Task: estimate the r2SCAN result for Er$_{4}$PdGa$_{12}$ (No. 229).
Answer: colour parameter L* 83, a* value 1, yellowness (b*) -2 and chroma C* 2

Q: What does r2SCAN with hybrid band edges give for amorphous B0.9Sc0.1O1.29N0.14 on 4H-SiC (remark: a learned potential made the glass; this method failed a lab check: barrier for electrons)?
A: The E$_{c}$(B$_{0.9}$Sc$_{0.1}$O$_{1.29}$N$_{0.14}$) - E$_{c}$(4H-SiC) is 3.354 eV.

Q: What does r2SCAN give for Sc$_{6}$AsSe$_{5}$ (No. 12)?
A: The avg. Bader charge (Sc) is 1.60 e, the avg. Bader charge (As) is -2.00 e and the avg. Bader charge (Se) is -1.52 e.

Q: What does r2SCAN+U give for MnFe$_{2}$F$_{8}$ (No. 65)?
A: The density ρ is 3.57 g/cm³ and the decomposition energy ΔE$_{d}$ (compound minus competing phases) is 20 meV per atom.

Task: estimate the r2SCAN+rVV10 with HSE06 band edges result for monoclinic Ca$_{3}$V$_{2}$O$_{8}$(100) with a monoclinic MoO$_{2}$(100) overlayer, coincidence cell 2 (remark: this method failed a lab check: a barrier's change between two metals on one substrate).
Answer: n-type SBH 0.625 eV and p-type SBH 4.38 eV

Q: What does r2SCAN+U give for Rb$_{2}$NpF$_{8}$ (No. 139)?
A: The rubidium electric field gradient (V$_{zz}$) is 1.69 ×10²¹ V/m², the quadrupole asymmetry parameter for rubidium is 0.00, the magnitude of C$_{Q}$(Rb) is 5.46 MHz, the highest zero-field quadrupole resonance frequency of the Rb nuclei is 2.73 MHz, the fluorine electric field gradient (V$_{zz}$) is 9.87 ×10²¹ V/m² and the quadrupole asymmetry parameter for fluorine is 0.07.

Q: What does r2SCAN+U+rVV10 give for CuRe$_{2}$(NH$_{3}$)$_{4}$O$_{8}$ (No. 2)?
A: The E$_{hull}$ is 8 meV per atom, the density ρ is 3.82 g/cm³ and the ΔH$_{f}$ (incl. SOC) is -0.954 eV atom⁻¹.

Q: What does HSE06 + SOC give for n-type conduction in Na$_{2}$Te$_{2}$O$_{7}$ (No. 74)?
A: The peak τ-scaled power factor σS²/τ at 300 K is 2.8 ×10¹⁰ W/(m K² s), the peak τ-scaled power factor σS²/τ at 600 K is 7.6 ×10¹⁰ W/(m K² s) and the peak τ-scaled power factor σS²/τ at 900 K is 14 ×10¹⁰ W/(m K² s).

Q: What does AM05 give for CsHg$_{2}$InSe$_{4}$ (No. 23)?
A: The average electron effective mass is 0.31 m0.

Q: What does r2SCAN give for Y5PtIn2 (Pbam)?
A: The mean atomic volume is 28 Å³/atom.

Task: estimate the r2SCAN+U shifted to the HSE06 gap result for CrVO$_{3}$ (No. 1).
Answer: index of refraction at 589 nm for light polarized 13° from the c-axis 2.48, refractive index for 589 nm light polarised at an angle of 44° to the b-axis 2.51 and refractive index n at 7° from [100] (λ = 589 nm) 2.69

Q: What does r2SCAN give for Y$_{6}$PtCu$_{5}$ (No. 65)?
A: The theoretical energy gap is 0.0 eV.

Task: estimate the r2SCAN+rVV10 result for a neutral vacancy on the Ge sublattice (VGe) in HfGeTe (No. 129) (Ge-rich growth conditions).
Answer: E$_{f}$ 1.9 eV

Q: What does HSE06 + SOC give for MgGa2SnAs4 (I-42m)?
A: The intrinsic Seebeck coefficient at 600 K with DOS scattering is -921 μV K⁻¹ and the intrinsic Seebeck coefficient at 900 K with DOS scattering is -606 μV K⁻¹.

Task: estimate the r2SCAN with HSE06 band edges result for a vacancy on the Sr sublattice (VSr) in Sr$_{2}$(CN$_{2}$)Cl$_{2}$ (No. 12) (in the growth environment that most promotes this defect).
Answer: E$_{form}$ at the VBM (q = +2) 5.70 eV, E$_{form}$ at the VBM (q = 0) 5.98 eV, E$_{form}$ at the VBM (q = -1) 7.04 eV and E$_{form}$ at the VBM (q = -2) 9.18 eV

Q: What does r2SCAN+U and HSE06 give for LiVSi$_{2}$O$_{6}$ clinopyroxene (No. 15)?
A: The static dielectric constant ε$_{0}$ is 9.

Task: estimate the r2SCAN result for a statistically disordered mixed crystal of La$_{3}$Ir$_{0.5}$Sb$_{0.5}$O$_{7}$ (No. 63).
Answer: density ρ 6.98 g/cm³ and relative volume of mixing ΔV$_{mix}$/V$_{Vegard}$ 0.4 %

Q: What does r2SCAN + SOC give for Cs2Cr2UO9(NO3)2 (P-1)?
A: The spin splitting ΔE$_{VB}$ is 0.00 meV, the valence-band spin-splitting strength α$_{v}$ is 0.00 eV Å, the spin-splitting energy ΔE (CB) is 0.00 meV and the coefficient α of the linear-in-k spin splitting in the conduction band is 0.00 eV Å.

Task: estimate the r2SCAN+rVV10 result for Sr2Ca3Bi2Cu4O12 (I4/mmm) (remark: has imaginary modes).
Answer: most negative vibrational frequency of the lattice -267 cm⁻¹

Q: What does PET-OMat-S (machine-learned potential) give for SrNi$_{2}$P$_{2}$ (No. 139)?
A: The mean atomic volume is 17 Å³/atom.

Task: estimate the rVV10 result for V$_{2}$HfWS$_{8}$ (No. 25) (in the unit cell of V$_{2}$TiWS$_{8}$).
Answer: softest optical mode frequency at q = 0 (negative if unstable) 23.69 cm⁻¹

Q: What does HSE06 give for a substitutional Pd impurity at the In site in a-O-In-Ga-Zn (14.3 at.% In, 14.3 at.% Ga and 14.3 at.% Zn, balance O) (mean value for the sites sampled) (remark: this method failed its lab check; a learned potential made the glass)?
A: The (+/0) donor level above the valence band is 0.96 eV, the (+/0) donor level below the conduction band is 1.73 eV, the (0/-) acceptor level above the valence band is 1.75 eV and the (0/-) acceptor level below the conduction band is 0.94 eV.

Task: estimate the r2SCAN+rVV10 result for La$_{2}$GeSe (No. 123).
Answer: average interband ε₂ between 800 and 2500 nm 18

Task: estimate the r2SCAN result for a self-trapped electron polaron in Ca(OH)Cl (No. 186).
Answer: polaron self-trapping energy 0.22 eV, depth of the level below the bottom of the conduction band 1.65 eV and lattice distortion energy 1.43 eV

Task: estimate the Boltzmann equation in r2SCAN result for BiNiO(AsO$_{4}$) (No. 2).
Answer: ratio of coherence conductivity κ$_{c}$ to total lattice thermal conductivity κ$_{L}$ at 300 K (BTE with the r2SCAN functional) 4.93 % and mean relative phonon linewidth at 300 K (BTE, r2SCAN) 1.93 %

Q: What does r2SCAN+rVV10 give for demicheleite-(Br) (BiSBr) (Pnma) (at 300 K)?
A: The lattice thermal conductivity along the a axis within a single 100 nm grain is 0.45 W/m-K, the κ$_{L}$ along b in a single 100 nm grain is 1.9 W/m-K and the lattice thermal conductivity along the c axis within a single 100 nm grain is 0.49 W/m-K.

Task: estimate the r2SCAN+rVV10 result for cubic perovskite SrFeO$_{3}$.
Answer: mean atomic volume 11 Å³/atom

Q: What does MACE-MPA-0 (machine-learned potential) give for TiNi$_{6}$P (No. 123)?
A: The Voigt–Reuss–Hill shear modulus is 76.72 GPa, the E$_{Hill}$ is 202.1 GPa, the elastic stiffness constant C$_{11}$ is 267.1 GPa, the elastic stiffness constant C$_{12}$ is 141.3 GPa, the elastic stiffness constant C$_{13}$ is 150.5 GPa and the elastic stiffness constant C$_{33}$ is 243.0 GPa.

Q: What does r2SCAN give for K$_{3}$Yb(PO$_{4}$)$_{2}$ (No. 12)?
A: The theoretical smallest direct gap is 0.90 eV and the theoretical band gap including spin-orbit coupling is 0.72 eV.

Task: estimate the G₀W₀@HSE06 with spin-orbit coupling result for Rb$_{3}$AuPb$_{4}$ (No. 59).
Answer: E$_{inv}$ (G0W0, negative for inverted bands) 1.03 eV and energy margin of the topological classification (G0W0) 1.03 eV

Q: What does r2SCAN give for the YNiBC(001) surface (No. 129) (slab: large)?
A: The r²SCAN ΔE$_{ads}$(O) is -0.536 eV.

Q: What does r2SCAN give for K$_{2}$Ge$_{2}$TaNbO$_{10}$ (No. 7)?
A: The shear modulus is 44 GPa and the Young's modulus is 108 GPa.